First-principles data

r2SCAN+D3(BJ) predicts that LuYCsF7 [Amm2, #38] has a conventional cell volume of 343.0 Å³ and a number of atoms in the cell of 20. DFT-r2SCAN predicts that ordered Ta0.6Nb0.4C [C2/m, #12] has a conventional cell volume (20 atoms) of 223.8 Å³. DFT-PBEsol predicts that Nb2TaSb3 [Imm2, #44] has a conventional cell volume (Z = 4) of 496.4 Å³ and a volume per atom of 20.68 Å³. PET-OMat-S (machine-learned potential) predicts that Mn6CN2 [P-31m, #162] has a conventional cell volume of 88.21 Å³ and a number of atoms in the cell of 9. r2SCAN+rVV10 gives SnHgBrCl [Pm, #6] a conventional cell volume (4 atoms) of 122.8 Å³ and a volume per atom of 30.69 Å³. LAK predicts that Na2WO4 [Fd-3m] has a conventional cell volume of 745.0 Å³ and a number of atoms in the cell of 56. DFT-r2SCAN predicts that Pd3Li [Pm-3m, #221] has a conventional cell volume (4 atoms) of 56.92 Å³. DFT-PBEsol gives K2S [Fm-3m] a conventional cell volume of 390.7 Å³ and a number of atoms in the cell of 12. DFT-PBEsol gives MnCa2S3 [C2/m, #12] a conventional cell volume (12 atoms) of 242.1 Å³. DFT-r2SCAN gives MoTe [P6_3/m, #176] a conventional cell volume of 1050 Å³ and a number of atoms in the cell of 24. rVV10 predicts that TiSTe [P3m1, #156] has a conventional cell volume (Z = 1) of 71.69 Å³. r2SCAN+U predicts that Rh3Fe2LiO8 [R-3m, #166] has a conventional cell volume (hexagonal axes, 42 atoms) of 446.0 Å³ and a volume per atom of 10.62 Å³.